DFT results

| crystal | space group | case | method | remark | S at carrier concentration 1e+18 cm⁻³ and T = 600 K [uV/K] | S at carrier concentration 1e+19 cm⁻³ and T = 600 K [uV/K] | S at carrier concentration 1e+20 cm⁻³ and T = 600 K [uV/K] |
|---|---|---|---|---|---|---|---|
| hexagonal-diamond Ge | No. 194 | p-type transport | r2SCAN + SOC | The undoped crystal's own electrons and holes change the coefficient by 10 μV/K or more up to 10¹⁹ per cm³ at 300 K, up to 10¹⁹ at 600 K and up to 10²⁰ at 900 K, and the second set's often at heavier doping and lower temperature too. Those values, of which some even have their sign reversed, hang on the gap, and on giving electrons and holes the same relaxation time. r2SCAN can close a real gap. HSE06 gives these bands a gap of 0.29 eV | -99 | 17 | 120 |